First-principles data

1. P-4m2 Si3Ge(110) [diamond structure (100)] on P43212 SiO2(001): r2SCAN+rVV10 with HSE06 band edges valence band discontinuity ΔEv (positive if higher in Si3Ge) 4.08 eV, conduction band discontinuity ΔEc (positive if higher in Si3Ge) -2.69 eV
2. triclinic HfZrO4(001) [baddeleyite (001)] with a tetragonal AgTcO4(001) overlayer: r2SCAN+rVV10 with HSE06 band edges valence band discontinuity ΔEv (positive if higher in AgTcO4) 0.155 eV, conduction band discontinuity ΔEc (positive if higher in AgTcO4) -2.70 eV
3. P-3m1 MgCl2(0001) on P21/m ZrS3(001): r2SCAN+rVV10 with HSE06 band edges valence band discontinuity ΔEv (positive if higher in MgCl2) -2.32 eV, conduction band discontinuity ΔEc (positive if higher in MgCl2) 2.72 eV
4. SiO2(110) [I-42d] with a chalcopyrite MgGeP2(100) overlayer: r2SCAN+rVV10 with HSE06 band edges valence band discontinuity ΔEv (positive if higher in MgGeP2) 3.76 eV, conduction band discontinuity ΔEc (positive if higher in MgGeP2) -1.98 eV
5. tetragonal AlGaAs2(112) [zincblende (110)] with a cubic BP(110) overlayer: r2SCAN+rVV10 with HSE06 band edges valence band discontinuity ΔEv (positive if higher in BP) 0.116 eV, conduction band discontinuity ΔEc (positive if higher in BP) 0.317 eV
6. 4H-CdBr2(0001) [4H polytype] with a trigonal CdAs2O6(10-10) overlayer: r2SCAN+rVV10 with HSE06 band edges valence band discontinuity ΔEv (positive if higher in CdAs2O6) -1.95 eV, conduction band discontinuity ΔEc (positive if higher in CdAs2O6) -1.61 eV
7. Pna21 MgGeN2(010) on Fd-3m MgAl2O4(111): r2SCAN+rVV10 with HSE06 band edges valence band discontinuity ΔEv (positive if higher in MgGeN2) 1.44 eV, conduction band discontinuity ΔEc (positive if higher in MgGeN2) -1.66 eV
8. P-3m1 La2O3(0001) on Pm-3m TlBr(110): r2SCAN+rVV10 with HSE06 band edges valence band discontinuity ΔEv (positive if higher in La2O3) -0.77 eV, conduction band discontinuity ΔEc (positive if higher in La2O3) 2.66 eV